DFT results

intermetallic TaRh (P2/m); DFT (r2SCAN); theoretical E_gap: 0.0 eV [lab value: TaRh (phase not stated): band gap = 0 eV (a metal, no gap)]